DFT results

Calculations on orthorhombic Cu2SrO3 (space group Pmmn) with GGA-PBEsol yield a ΔE_f of -1.4 eV/atom.